Simulation summary

PET-OMat-S+D3(BJ) (machine-learned potential) predicts that Sn5ZnO6 (Pmm2) has a unit-cell volume of 206.1 Å³, a number of formula units Z of 1 and a volume per atom of 17.18 Å³.